Calculated properties

Compound	Functional	Remark	φ_Bn [eV]	φ_Bp [eV]
Li in contact with AlN(101̄0)	r²SCAN with HSE06 band edges	this method failed its lab check	2.58	3.03
rhombohedral MgCO₃(101̄4) contacted by bct In(110)	r²SCAN+rVV10 with HSE06 band edges	this method failed a lab check: a barrier's change between two metals on one substrate	2.46	4.69
HfGe on Ge(001)	r²SCAN with HSE06 band edges	-	0.322	0.330
orthorhombic SrSnO₃(010) contacted by fcc Cu(100)	r²SCAN+rVV10 with HSE06 band edges	this method failed a lab check: a barrier's change between two metals on one substrate	0.707	2.87
Cmcm ScGe2(010) on Cmce P(010)	r²SCAN+rVV10 with HSE06 band edges	this method failed a lab check: a barrier's change between two metals on one substrate	0.17	0.23
rhombohedral AlF₃(112̄0) contacted by monoclinic ZrTe₃(001)	r²SCAN+rVV10 with HSE06 band edges	this method failed a lab check: a barrier's change between two metals on one substrate	2.09	8.65
GdSi₂ in contact with Si(001), with interfacial Sc	r²SCAN with HSE06 band edges	this method failed its lab check; 4f levels left out	0.38	0.74
trigonal MgBe₂N₂(101̄1) contacted by hexagonal AuSn(101̄0)	r²SCAN+rVV10 with HSE06 band edges	this method failed a lab check: a barrier's change between two metals on one substrate	3.74	1.69
tetragonal Ca₄As₂O(001) contacted by tetragonal CoPt(101)	r²SCAN+rVV10 with HSE06 band edges	this method failed a lab check: a barrier's change between two metals on one substrate	0.56	1.29
cubic ZnSe(110) contacted by tetragonal BaNb₄O₆(001)	r²SCAN+rVV10 with HSE06 band edges	this method failed a lab check: a barrier's change between two metals on one substrate	0.760	1.58
β-Li₃Sb(111) contacted by cubic VH₂(110), lattice match 2	r²SCAN+rVV10 with HSE06 band edges	this method failed a lab check: a barrier's change between two metals on one substrate	0.348	0.681
Pa-3 PdAs2(110) on Fm-3m CaO(100)	r²SCAN+rVV10 with HSE06 band edges	this method failed a lab check: a barrier's change between two metals on one substrate	2.74	2.57